{"compound": "AuCa5Rh2", "space_group": "I4/mcm", "method": "r²SCAN", "imaginary dielectric function ε_2 (interband only) at 3 eV": 8.6, "imaginary dielectric function ε_2 (interband only) at 5 eV": 4.0}
{"compound": "BiGe2Y2", "space_group": "P4/mbm", "method": "r²SCAN", "lightness in the CIE L*a*b* color space": 78, "CIE 1976 a* coordinate": -5, "b* coordinate in CIELAB colour space": 6, "C* value in CIELAB color space": 8}
{"compound": "Ca2O6TiW", "space_group": "P-1", "method": "r²SCAN+U", "single-crystal elastic constant C24 [GPa]": 4.6, "single-crystal elastic constant C25 [GPa]": 2.3, "single-crystal elastic constant C26 [GPa]": 1.8, "single-crystal elastic constant C34 [GPa]": 38.5, "single-crystal elastic constant C35 [GPa]": -16.3, "single-crystal elastic constant C36 [GPa]": -24.6}
{"compound": "La2O2Te (lanthanum oxytelluride)", "space_group": "I4/mmm", "system": "substitutional zirconium on the lanthanum site", "method": "r²SCAN with HSE06 band edges", "unpaired electron count at charge +1": 0.00, "unpaired electron count at charge 0": 1, "unpaired electron count at charge -1": 0.00}
{"compound": "HfReSe3Te", "space_group": "P3m1", "method": "LDA", "mean atomic volume [Å³ per atom]": 22}
{"compound": "Cs2CuAlCl2F4", "space_group": "P21/m", "method": "derived from HSE06, and from the study of self-trapping (r²SCAN, with the carrier's self-interaction removed), with any spin-orbit correction", "calculated separation of the self-trapped hole level from the CBM (any SOC correction included in the gap) [eV]": 1.28}
{"compound": "CaSi2B2O8", "space_group": "Pnma", "system": "at 600 K", "method": "r²SCAN", "a-axis lattice thermal conductivity [W/(m·K)]": 4.1, "lattice thermal conductivity κ_l in the b direction [W/(m·K)]": 4.0, "lattice thermal conductivity along the c axis [W/(m·K)]": 3.6}
{"compound": "KO12P3Sn4", "space_group": "R3c", "method": "r²SCAN shifted to the HSE06 gap", "direct-transition absorption onset at α = 1 × 10⁴ cm⁻¹ [eV]": 4.83, "calculated absorption onset energy minus bandgap [eV]": 0.03, "direct-transition absorption onset at α = 10 × 10⁴ cm⁻¹ [eV]": 4.97, "direct absorption coefficient at 589 nm [per μm]": 0.00, "maximum theoretical PV efficiency for a 0.5-micrometer-thick absorber (direct absorption only) [%]": 0.0}
{"compound": "(001) AsGePZn surface", "space_group": "Cc", "system": "terminated by half a layer of AsP, with ZnGe beneath, from the bulk band edges", "method": "r²SCAN", "E_vac − E_CBM [eV]": 4.1}
{"compound": "BiLa5", "space_group": "Cmmm", "method": "r²SCAN", "saturation magnetic polarisation J_s [T]": 0.005, "DOS spin polarization at E_F [%]": 5}
{"compound": "InAlN (In fraction 0.125)/AlGaN (Al fraction 0.25) interface, pseudomorphic on GaN(0001)", "method": "HSE06+SOC", "electron barrier from In0.125Al0.875N into Al0.25Ga0.75N [eV]": -0.354, "calculated band gap E_g of In0.125Al0.875N [eV]": 4.338, "calculated band gap E_g of Al0.25Ga0.75N [eV]": 3.683}
{"compound": "Cu2La8Zn", "space_group": "C2/m", "method": "r²SCAN", "N(E_F) [per eV per atom]": 0.95}